Simulation summary

1. Hf2Pt3 (I4/mmm): r2SCAN Vzz(Hf) 3.72 ×10²¹ V/m², EFG asymmetry parameter η at the Hf site 0.00, modulus of the hafnium nuclear quadrupole coupling e²Qq/h 303 MHz, highest zero-field quadrupole resonance frequency of the Hf nuclei 64.9 MHz
2. Cu6TiGeS8 (F-43m): r2SCAN Vzz(Cu) -0.70 ×10²¹ V/m², EFG asymmetry parameter η at the Cu site 0.60, modulus of the copper nuclear quadrupole coupling e²Qq/h 3.70 MHz, highest zero-field quadrupole resonance frequency of the Cu nuclei 1.96 MHz, Vzz(Ti) 0.00 ×10²¹ V/m², Vzz(Ge) 0.00 ×10²¹ V/m²
3. MgPd5Ga (P4/mmm): r2SCAN Vzz(Mg) 0.00 ×10²¹ V/m², Vzz(Ga) -0.47 ×10²¹ V/m², EFG asymmetry parameter η at the Ga site 0.00, modulus of the gallium nuclear quadrupole coupling e²Qq/h 1.93 MHz, highest zero-field quadrupole resonance frequency of the Ga nuclei 0.963 MHz
4. Zr5W (Cm): r2SCAN Vzz(W) 6.76 ×10²¹ V/m², EFG asymmetry parameter η at the W site 0.64
5. Y3AuO (Cmcm): r2SCAN Vzz(O) 0.79 ×10²¹ V/m², EFG asymmetry parameter η at the O site 0.63, modulus of the oxygen nuclear quadrupole coupling e²Qq/h 0.487 MHz, highest zero-field quadrupole resonance frequency of the O nuclei 0.137 MHz
6. Ba2FeWO6 (R-3m): r²SCAN+U Vzz(Fe) -17.5 ×10²¹ V/m², EFG asymmetry parameter η at the Fe site 0.02
7. Ti5Ga2As2 (Cmce): r2SCAN Vzz(Ga) 2.74 ×10²¹ V/m², EFG asymmetry parameter η at the Ga site 0.35, modulus of the gallium nuclear quadrupole coupling e²Qq/h 11.3 MHz, highest zero-field quadrupole resonance frequency of the Ga nuclei 5.77 MHz, Vzz(As) 4.11 ×10²¹ V/m², EFG asymmetry parameter η at the As site 0.68
8. Ba4Ag3Al (Pmm2): r2SCAN Vzz(Al) -1.40 ×10²¹ V/m², EFG asymmetry parameter η at the Al site 0.95, modulus of the aluminum nuclear quadrupole coupling e²Qq/h 4.97 MHz, highest zero-field quadrupole resonance frequency of the Al nuclei 1.33 MHz
9. YBiPuO2 (I4mm): r2SCAN Vzz(Y) 5.25 ×10²¹ V/m², EFG asymmetry parameter η at the Y site 0.00, Vzz(Bi) -67.5 ×10²¹ V/m², EFG asymmetry parameter η at the Bi site 0.02, modulus of the bismuth nuclear quadrupole coupling e²Qq/h 688 MHz, highest zero-field quadrupole resonance frequency of the Bi nuclei 115 MHz
10. Ti2CrMnIr2Al2 (P-4m2): r2SCAN Vzz(Al) -0.31 ×10²¹ V/m², EFG asymmetry parameter η at the Al site 0.60, modulus of the aluminum nuclear quadrupole coupling e²Qq/h 1.12 MHz, highest zero-field quadrupole resonance frequency of the Al nuclei 0.315 MHz
11. LaAlO3 (C2/c): r2SCAN Vzz(Al) -1.77 ×10²¹ V/m², EFG asymmetry parameter η at the Al site 0.69, modulus of the aluminum nuclear quadrupole coupling e²Qq/h 6.28 MHz, highest zero-field quadrupole resonance frequency of the Al nuclei 1.75 MHz
12. Fe2Ni6Pt (C2/m): r2SCAN Vzz(Fe) 0.73 ×10²¹ V/m²
13. Nb2Rh2InBi (I-42d): r2SCAN Vzz(In) -1.29 ×10²¹ V/m², EFG asymmetry parameter η at the In site 0.00, modulus of the indium nuclear quadrupole coupling e²Qq/h 24.1 MHz, highest zero-field quadrupole resonance frequency of the In nuclei 4.02 MHz, Vzz(Bi) 4.42 ×10²¹ V/m², EFG asymmetry parameter η at the Bi site 0.00
14. Sc6CrBi2 (P-62m): r2SCAN Vzz(Cr) 3.41 ×10²¹ V/m², EFG asymmetry parameter η at the Cr site 0.00, modulus of the chromium nuclear quadrupole coupling e²Qq/h 12.4 MHz, highest zero-field quadrupole resonance frequency of the Cr nuclei 6.18 MHz, Vzz(Bi) 3.88 ×10²¹ V/m², EFG asymmetry parameter η at the Bi site 0.00
15. Rb5InPb8 (R-3m): r2SCAN Vzz(In) -10.4 ×10²¹ V/m², EFG asymmetry parameter η at the In site 0.00, modulus of the indium nuclear quadrupole coupling e²Qq/h 194 MHz, highest zero-field quadrupole resonance frequency of the In nuclei 32.3 MHz
16. Zr2CuGe2 (C2/m): r2SCAN Vzz(Cu) -1.56 ×10²¹ V/m², EFG asymmetry parameter η at the Cu site 0.76, modulus of the copper nuclear quadrupole coupling e²Qq/h 8.31 MHz, highest zero-field quadrupole resonance frequency of the Cu nuclei 4.53 MHz
17. CuAg4Ga2 (Cmmm): r2SCAN Vzz(Cu) 1.21 ×10²¹ V/m², EFG asymmetry parameter η at the Cu site 0.57, modulus of the copper nuclear quadrupole coupling e²Qq/h 6.42 MHz, highest zero-field quadrupole resonance frequency of the Cu nuclei 3.37 MHz, Vzz(Ga) 3.01 ×10²¹ V/m², EFG asymmetry parameter η at the Ga site 0.56
18. AcCrOsO6 (P312): r²SCAN+U Vzz(Cr) -1.67 ×10²¹ V/m², modulus of the chromium nuclear quadrupole coupling e²Qq/h 6.07 MHz, highest zero-field quadrupole resonance frequency of the Cr nuclei 3.06 MHz, Vzz(Ac) -16.2 ×10²¹ V/m², EFG asymmetry parameter η at the Ac site 0.61
19. Ni9GaSi2 (P4/mmm): r2SCAN Vzz(Ga) 0.64 ×10²¹ V/m², EFG asymmetry parameter η at the Ga site 0.00, modulus of the gallium nuclear quadrupole coupling e²Qq/h 2.66 MHz, highest zero-field quadrupole resonance frequency of the Ga nuclei 1.33 MHz, Vzz(Si) -0.16 ×10²¹ V/m², EFG asymmetry parameter η at the Si site 0.00
20. Mg2ZrZn (P4mm): r2SCAN Vzz(Zr) 3.48 ×10²¹ V/m², EFG asymmetry parameter η at the Zr site 0.00, modulus of the zirconium nuclear quadrupole coupling e²Qq/h 14.8 MHz, highest zero-field quadrupole resonance frequency of the Zr nuclei 4.45 MHz, Vzz(Zn) -0.73 ×10²¹ V/m², EFG asymmetry parameter η at the Zn site 0.00
21. La3SnS2 (Immm): r²SCAN+rVV10 Vzz(Sn) 4.25 ×10²¹ V/m², EFG asymmetry parameter η at the Sn site 0.05, Vzz(S) -0.83 ×10²¹ V/m², EFG asymmetry parameter η at the S site 0.46, modulus of the sulfur nuclear quadrupole coupling e²Qq/h 1.40 MHz, highest zero-field quadrupole resonance frequency of the S nuclei 0.725 MHz
22. NiIr3B3 (R-3): r2SCAN Vzz(Ni) -0.94 ×10²¹ V/m², EFG asymmetry parameter η at the Ni site 0.00, modulus of the nickel nuclear quadrupole coupling e²Qq/h 3.69 MHz, highest zero-field quadrupole resonance frequency of the Ni nuclei 1.84 MHz, Vzz(B) 0.69 ×10²¹ V/m², EFG asymmetry parameter η at the B site 0.42
23. wadeite-type Tl2TiSi3O9: r2SCAN Vzz(Si) 3.27 ×10²¹ V/m², EFG asymmetry parameter η at the Si site 0.80
24. NaAg2BiI6 (R3): r²SCAN+rVV10 Vzz(Na) 0.054 ×10²¹ V/m², EFG asymmetry parameter η at the Na site 0.00, modulus of the sodium nuclear quadrupole coupling e²Qq/h 0.136 MHz, highest zero-field quadrupole resonance frequency of the Na nuclei 0.068 MHz, Vzz(Bi) 3.28 ×10²¹ V/m², EFG asymmetry parameter η at the Bi site 0.00
25. AgGa2Al2 (R-3m): r2SCAN Vzz(Ag) 1.30 ×10²¹ V/m², EFG asymmetry parameter η at the Ag site 0.00, Vzz(Ga) -0.76 ×10²¹ V/m², EFG asymmetry parameter η at the Ga site 0.00, modulus of the gallium nuclear quadrupole coupling e²Qq/h 3.14 MHz, highest zero-field quadrupole resonance frequency of the Ga nuclei 1.57 MHz
26. CsPuSnI6 (P312): r²SCAN+U Vzz(I) -19.0 ×10²¹ V/m², EFG asymmetry parameter η at the I site 0.60, modulus of the iodine nuclear quadrupole coupling e²Qq/h 315 MHz, highest zero-field quadrupole resonance frequency of the I nuclei 89.2 MHz
27. RbLaMnWO6 (P21): r²SCAN+U Vzz(W) -2.19 ×10²¹ V/m², EFG asymmetry parameter η at the W site 0.49
28. Ti6C5F (C2/m): r2SCAN Vzz(F) -0.79 ×10²¹ V/m², EFG asymmetry parameter η at the F site 0.33
29. Ca7SeBr12 (R-3): r²SCAN+rVV10 Vzz(Se) -0.30 ×10²¹ V/m², EFG asymmetry parameter η at the Se site 0.00
30. Sc3Zn2Al (P4/mmm): r2SCAN Vzz(Zn) 0.60 ×10²¹ V/m², EFG asymmetry parameter η at the Zn site 0.00, modulus of the zinc nuclear quadrupole coupling e²Qq/h 1.77 MHz, highest zero-field quadrupole resonance frequency of the Zn nuclei 0.530 MHz, Vzz(Al) -0.79 ×10²¹ V/m², EFG asymmetry parameter η at the Al site 0.00
31. Ba3Ge2As4 (C2/c): r²SCAN+rVV10 Vzz(Ge) -4.64 ×10²¹ V/m², EFG asymmetry parameter η at the Ge site 0.82, modulus of the germanium nuclear quadrupole coupling e²Qq/h 22.0 MHz, highest zero-field quadrupole resonance frequency of the Ge nuclei 3.46 MHz
32. VZnAl2 (I-4m2): r2SCAN Vzz(V) -3.28 ×10²¹ V/m², EFG asymmetry parameter η at the V site 0.00, modulus of the vanadium nuclear quadrupole coupling e²Qq/h 4.13 MHz, highest zero-field quadrupole resonance frequency of the V nuclei 0.884 MHz, Vzz(Zn) -2.45 ×10²¹ V/m², EFG asymmetry parameter η at the Zn site 0.00